Computed values

Co5Pd4 (I4/mmm) by PBEsol (remark: doubtful: two programs disagree under PBEsol) => extinction coefficient k at 589 nm 4.643